Calculated properties

r²SCAN gives U2Co2Sn (space group P4/mbm, tetragonal) an imaginary dielectric function ε_2 (interband only) at 3 eV of 16 and an imaginary dielectric function ε_2 (interband only) at 5 eV of 11.
r2SCAN+rVV10 predicts that C4H4N6S4Zn (space group P212121, orthorhombic) has a d_NN(N–H) of 1.01 Å, a d_NN(C–N) of 1.30 Å, a d_NN(C–S) of 1.73 Å and a d_NN(Zn–N) of 2.00 Å.
r²SCAN predicts that Mg2In9Bi (space group P4/mmm, tetragonal) has an imaginary dielectric function ε_2 (interband only) at 3 eV of 5.3 and an imaginary dielectric function ε_2 (interband only) at 5 eV of 1.2.
r²SCAN gives amorphous Ni60Fe34Cu6 (remark: a learned potential made the glass; some cells are partly ordered) a density ρ of 8.52 g/cm^3.
r2SCAN+rVV10 predicts that CO2-V has a Fröhlich coupling constant for electrons of 1.53, a large electron polaron binding energy of 236.1 meV, an effective mass of the large electron polaron of 1.326 m_0, a zero-frequency permittivity ε(0) used in polaron modelling of 6.1 and an average energy of the polar LO modes of 151 meV.
r2SCAN+rVV10 gives a film of GeO2(101) (P42/mnm) on PbI2(0001) (P63mc) [4H polytype] an ideal work of separation of 0.186 J/m², a minimum distance across the interface d_min of 3.37 Å and an interface dipole of 0.0484 eV.
r2SCAN+U predicts that Ba4MnSn3O12 (space group Im-3m) has a net spin moment of 0.15 μB/atom.
PET-OMAD-S (machine-learned potential) predicts that ScGa2N3 (space group Imm2, orthorhombic) has a cell volume per atom of 12.3 Å³ per atom.
r²SCAN predicts that Ca4In2Sn5 (space group P2/m, monoclinic) has an imaginary dielectric function ε_2 (interband only) at 0.5 eV of 75, an imaginary dielectric function ε_2 (interband only) at 0.75 eV of 58, an imaginary dielectric function ε_2 (interband only) at 1 eV of 52, an imaginary dielectric function ε_2 (interband only) at 1.25 eV of 40, an imaginary dielectric function ε_2 (interband only) at 1.5 eV of 31 and an imaginary dielectric function ε_2 (interband only) at 2 eV of 18.
r2SCAN+U predicts that Sr2Mn2O5 (space group Ima2) has an electron effective mass along c of 0.70 m_0, an electron effective mass along b of 2.5 m_0 and a m_e* along a of 39 m_0.
r²SCAN predicts that CuAl2-type FeGe2 (600 K) has a median phonon mean free path for heat conduction of 12 nm, a thermal-conductivity-weighted median phonon group velocity of 3.0 km s⁻¹ and a κ-weighted median phonon relaxation time of 3.7 ps.
HSE06 gives Pd2AuCuSn4 (space group P-3m1, trigonal) an E_f of -0.37 eV per atom.
PET-OMat-S (machine-learned potential) gives ZnSe (space group R3m, rhombohedral) (+2% (0001) biaxial strain, out-of-plane dimension fixed) a lowest zone-center optical phonon frequency (negative if imaginary) of 44.05 cm-1.
r²SCAN predicts that Zr4Pd3Pt (space group Pm, monoclinic) has a Bader volume averaged over Zr sites of 14.4 Å³, a Bader volume averaged over Pd sites of 22.9 Å³ and a Bader volume averaged over Pt sites of 25.7 Å³.
r²SCAN predicts that the (100) surface of Ni5Ge (space group Cmmm) (10.6 Å film) has a net spin moment of 0.35 μB/atom.
r2SCAN+U predicts that CsIn2PuBr6 (space group P1, triclinic) has a Cs 5p orbital occupancy per atom of 6.0, an occupied Cs 5p band centre relative to the VBM of -7.97 eV, an In 5s orbital occupancy per atom of 1.9, an occupied In 5s band centre relative to the VBM of -2.42 eV, an In 5p orbital occupancy per atom of 0.8 and a Pu 6d orbital occupancy per atom of 1.8.